formula  space group  method  remark  result
triclinic CuSe₂Br₆  P1̄  r2SCAN+rVV10 shifted to the HSE06 gap  -  calculated absorption threshold measured from the band-gap energy 0.12 eV; optical absorption edge at 10 μm⁻¹ (direct transitions only) 1.57 eV; theoretical maximum power conversion efficiency of a 0.5 μm thick solar cell from direct absorption 23.4 %
double perovskite Nd₂MgIrO₆  -  r2SCAN shifted to the HSE06 gap  4f levels left out  calculated absorption threshold measured from the band-gap energy 0.01 eV; optical absorption edge at 10 μm⁻¹ (direct transitions only) 1.58 eV; direct contribution to the absorption coefficient at 589 nm 22 per μm; theoretical maximum power conversion efficiency of a 0.5 μm thick solar cell from direct absorption 25.3 %
BaNiRuO6  C2  r2SCAN+U shifted to the HSE06 gap  -  calculated absorption threshold measured from the band-gap energy 0.05 eV; optical absorption edge at 10 μm⁻¹ (direct transitions only) 1.63 eV; direct contribution to the absorption coefficient at 589 nm 16 per μm; theoretical maximum power conversion efficiency of a 0.5 μm thick solar cell from direct absorption 31.7 %
monoclinic LiRhI₄  C2/m  r2SCAN+rVV10 shifted to the HSE06 gap  -  calculated absorption threshold measured from the band-gap energy 0.56 eV; optical absorption edge at 10 μm⁻¹ (direct transitions only) 2.01 eV; direct contribution to the absorption coefficient at 589 nm 24 per μm; theoretical maximum power conversion efficiency of a 0.5 μm thick solar cell from direct absorption 16.4 %
monoclinic BaAg₂Se₂  C2/c  r2SCAN+rVV10 shifted to the HSE06 gap  -  calculated absorption threshold measured from the band-gap energy 0.33 eV; optical absorption edge at 10 μm⁻¹ (direct transitions only) 2.92 eV; direct contribution to the absorption coefficient at 589 nm 0.41 per μm; theoretical maximum power conversion efficiency of a 0.5 μm thick solar cell from direct absorption 15.6 %
orthorhombic lead monotelluride  Cmcm  r2SCAN shifted to the HSE06 gap + spin-orbit coupling  -  calculated absorption threshold measured from the band-gap energy 0.37 eV; optical absorption edge at 10 μm⁻¹ (direct transitions only) 1.03 eV; direct contribution to the absorption coefficient at 589 nm 86 per μm; theoretical maximum power conversion efficiency of a 0.5 μm thick solar cell from direct absorption 6.1 %
rhombohedral TiRuF₆  R3̄  r2SCAN+U shifted to the HSE06 gap  -  calculated absorption threshold measured from the band-gap energy 0.10 eV; optical absorption edge at 10 μm⁻¹ (direct transitions only) 2.13 eV; direct contribution to the absorption coefficient at 589 nm 5.5 per μm; theoretical maximum power conversion efficiency of a 0.5 μm thick solar cell from direct absorption 18.6 %
monoclinic GaSbS₃  P2₁/c  r2SCAN+rVV10 shifted to the HSE06 gap  -  calculated absorption threshold measured from the band-gap energy 0.20 eV; optical absorption edge at 10 μm⁻¹ (direct transitions only) 3.13 eV; direct contribution to the absorption coefficient at 589 nm 0.00 per μm; theoretical maximum power conversion efficiency of a 0.5 μm thick solar cell from direct absorption 5.8 %
monoclinic AgMnSe₂  Pm  r2SCAN shifted to the HSE06 gap  -  calculated absorption threshold measured from the band-gap energy 0.61 eV; optical absorption edge at 10 μm⁻¹ (direct transitions only) 1.57 eV; direct contribution to the absorption coefficient at 589 nm 29 per μm; theoretical maximum power conversion efficiency of a 0.5 μm thick solar cell from direct absorption 12.3 %
tetragonal K₃PaS₈  I4̄2m  r2SCAN+rVV10 shifted to the HSE06 gap  -  calculated absorption threshold measured from the band-gap energy 0.10 eV; optical absorption edge at 10 μm⁻¹ (direct transitions only) 2.90 eV; direct contribution to the absorption coefficient at 589 nm 0.00 per μm; theoretical maximum power conversion efficiency of a 0.5 μm thick solar cell from direct absorption 7.8 %
monoclinic ScGaAl₂S₆  C2/c  r2SCAN shifted to the HSE06 gap  -  calculated absorption threshold measured from the band-gap energy 0.46 eV; optical absorption edge at 10 μm⁻¹ (direct transitions only) 3.35 eV; direct contribution to the absorption coefficient at 589 nm 0.00 per μm; theoretical maximum power conversion efficiency of a 0.5 μm thick solar cell from direct absorption 8.8 %
tetragonal PrPoCl  P4/nmm  r2SCAN+rVV10 shifted to the HSE06 gap  4f levels left out  calculated absorption threshold measured from the band-gap energy 0.30 eV; optical absorption edge at 10 μm⁻¹ (direct transitions only) 2.40 eV; direct contribution to the absorption coefficient at 589 nm 4.4 per μm; theoretical maximum power conversion efficiency of a 0.5 μm thick solar cell from direct absorption 19.8 %
trigonal HgSnS  P3m1  r2SCAN+rVV10 shifted to the HSE06 gap  -  calculated absorption threshold measured from the band-gap energy 0.89 eV; optical absorption edge at 10 μm⁻¹ (direct transitions only) 1.78 eV; direct contribution to the absorption coefficient at 589 nm 22 per μm; theoretical maximum power conversion efficiency of a 0.5 μm thick solar cell from direct absorption 9.3 %
monoclinic AuNpO₂(TeO₃)₂  C2/m  r2SCAN+rVV10 shifted to the HSE06 gap  -  calculated absorption threshold measured from the band-gap energy 0.02 eV; optical absorption edge at 10 μm⁻¹ (direct transitions only) 1.57 eV; direct contribution to the absorption coefficient at 589 nm 6.6 per μm; theoretical maximum power conversion efficiency of a 0.5 μm thick solar cell from direct absorption 30.4 %
orthorhombic SmTiO₃  -  r2SCAN+U shifted to the HSE06 gap  4f levels left out  calculated absorption threshold measured from the band-gap energy 0.29 eV; optical absorption edge at 10 μm⁻¹ (direct transitions only) 2.56 eV; direct contribution to the absorption coefficient at 589 nm 0.033 per μm; theoretical maximum power conversion efficiency of a 0.5 μm thick solar cell from direct absorption 13.4 %
orthorhombic AgPdRhO₄  Imma  r2SCAN shifted to the HSE06 gap  -  calculated absorption threshold measured from the band-gap energy 0.05 eV; optical absorption edge at 10 μm⁻¹ (direct transitions only) 1.51 eV; direct contribution to the absorption coefficient at 589 nm 29 per μm; theoretical maximum power conversion efficiency of a 0.5 μm thick solar cell from direct absorption 31.0 %
orthorhombic SrCaSi  Pnma  r2SCAN shifted to the HSE06 gap  -  calculated absorption threshold measured from the band-gap energy 0.04 eV; optical absorption edge at 10 μm⁻¹ (direct transitions only) 1.70 eV; direct contribution to the absorption coefficient at 589 nm 50 per μm; theoretical maximum power conversion efficiency of a 0.5 μm thick solar cell from direct absorption 26.5 %
monoclinic AlSb₂Te₂BrCl₄  C2/c  r2SCAN+rVV10 shifted to the HSE06 gap  -  calculated absorption threshold measured from the band-gap energy 0.58 eV; optical absorption edge at 10 μm⁻¹ (direct transitions only) 2.49 eV; direct contribution to the absorption coefficient at 589 nm 3.5 per μm; theoretical maximum power conversion efficiency of a 0.5 μm thick solar cell from direct absorption 16.2 %
orthorhombic KAgUSe₃  Cmcm  r2SCAN+rVV10 shifted to the HSE06 gap  -  calculated absorption threshold measured from the band-gap energy 0.36 eV; optical absorption edge at 10 μm⁻¹ (direct transitions only) 2.55 eV; direct contribution to the absorption coefficient at 589 nm 0.12 per μm; theoretical maximum power conversion efficiency of a 0.5 μm thick solar cell from direct absorption 14.9 %
Cu2GeSe2S  Cmc21  r2SCAN shifted to the HSE06 gap  -  calculated absorption threshold measured from the band-gap energy 0.04 eV; optical absorption edge at 10 μm⁻¹ (direct transitions only) 1.64 eV; direct contribution to the absorption coefficient at 589 nm 19 per μm; theoretical maximum power conversion efficiency of a 0.5 μm thick solar cell from direct absorption 30.0 %
tetragonal SrMg₃₀CrO₃₂  P4/mmm  r2SCAN+U shifted to the HSE06 gap  -  calculated absorption threshold measured from the band-gap energy 3.96 eV; optical absorption edge at 10 μm⁻¹ (direct transitions only) 6.91 eV; direct contribution to the absorption coefficient at 589 nm 0.00 per μm; theoretical maximum power conversion efficiency of a 0.5 μm thick solar cell from direct absorption 0.5 %
trigonal Rb₂Pb₂AsP  P3m1  r2SCAN+rVV10 shifted to the HSE06 gap  -  calculated absorption threshold measured from the band-gap energy 0.16 eV; optical absorption edge at 10 μm⁻¹ (direct transitions only) 1.71 eV; direct contribution to the absorption coefficient at 589 nm 19 per μm; theoretical maximum power conversion efficiency of a 0.5 μm thick solar cell from direct absorption 22.4 %
monoclinic Sr₃Co₂IrO₉  C2  r2SCAN+U shifted to the HSE06 gap  -  calculated absorption threshold measured from the band-gap energy 0.47 eV; optical absorption edge at 10 μm⁻¹ (direct transitions only) 2.39 eV; direct contribution to the absorption coefficient at 589 nm 1.1 per μm; theoretical maximum power conversion efficiency of a 0.5 μm thick solar cell from direct absorption 19.9 %
tetragonal Na₂Mg₂BiP  P4mm  r2SCAN shifted to the HSE06 gap + spin-orbit coupling  -  calculated absorption threshold measured from the band-gap energy 0.60 eV; optical absorption edge at 10 μm⁻¹ (direct transitions only) 2.25 eV; direct contribution to the absorption coefficient at 589 nm 7.5 per μm; theoretical maximum power conversion efficiency of a 0.5 μm thick solar cell from direct absorption 12.6 %
rhombohedral Mn₂Ti₃Sn(PO₄)₆  R3  r2SCAN+U shifted to the HSE06 gap  -  calculated absorption threshold measured from the band-gap energy 0.04 eV; optical absorption edge at 10 μm⁻¹ (direct transitions only) 1.62 eV; direct contribution to the absorption coefficient at 589 nm 0.00 per μm; theoretical maximum power conversion efficiency of a 0.5 μm thick solar cell from direct absorption 8.2 %
monoclinic V₂O₃(OH)  Pm  r2SCAN+U shifted to the HSE06 gap  -  calculated absorption threshold measured from the band-gap energy 0.07 eV; optical absorption edge at 10 μm⁻¹ (direct transitions only) 2.14 eV; direct contribution to the absorption coefficient at 589 nm 5.1 per μm; theoretical maximum power conversion efficiency of a 0.5 μm thick solar cell from direct absorption 24.1 %
monoclinic BaHgBr₆  P2/m  r2SCAN+rVV10 shifted to the HSE06 gap  -  calculated absorption threshold measured from the band-gap energy 0.27 eV; optical absorption edge at 10 μm⁻¹ (direct transitions only) 2.74 eV; direct contribution to the absorption coefficient at 589 nm 0.00 per μm; theoretical maximum power conversion efficiency of a 0.5 μm thick solar cell from direct absorption 7.2 %
TaRhS4  Pmn21  r2SCAN+rVV10 shifted to the HSE06 gap  -  calculated absorption threshold measured from the band-gap energy 0.06 eV; optical absorption edge at 10 μm⁻¹ (direct transitions only) 1.52 eV; direct contribution to the absorption coefficient at 589 nm 8.3 per μm; theoretical maximum power conversion efficiency of a 0.5 μm thick solar cell from direct absorption 29.8 %
tetragonal NaCuSe  P4/nmm  r2SCAN shifted to the HSE06 gap  -  calculated absorption threshold measured from the band-gap energy 0.02 eV; optical absorption edge at 10 μm⁻¹ (direct transitions only) 2.81 eV; direct contribution to the absorption coefficient at 589 nm 5.4 per μm; theoretical maximum power conversion efficiency of a 0.5 μm thick solar cell from direct absorption 31.4 %
orthorhombic Rb₂Te₃  Immm  r2SCAN+rVV10 shifted to the HSE06 gap  -  calculated absorption threshold measured from the band-gap energy 0.63 eV; optical absorption edge at 10 μm⁻¹ (direct transitions only) 2.09 eV; direct contribution to the absorption coefficient at 589 nm 12 per μm; theoretical maximum power conversion efficiency of a 0.5 μm thick solar cell from direct absorption 15.3 %
monoclinic CeFe₂Cl₈  C2/m  r2SCAN+U+rVV10 shifted to the HSE06 gap  -  calculated absorption threshold measured from the band-gap energy 0.09 eV; optical absorption edge at 10 μm⁻¹ (direct transitions only) 0.65 eV; direct contribution to the absorption coefficient at 589 nm 2.6 per μm; theoretical maximum power conversion efficiency of a 0.5 μm thick solar cell from direct absorption 7.6 %
K5OI2Br  Immm  r2SCAN+rVV10 shifted to the HSE06 gap  -  calculated absorption threshold measured from the band-gap energy 0.55 eV; optical absorption edge at 10 μm⁻¹ (direct transitions only) 5.35 eV; direct contribution to the absorption coefficient at 589 nm 0.00 per μm; theoretical maximum power conversion efficiency of a 0.5 μm thick solar cell from direct absorption 3.6 %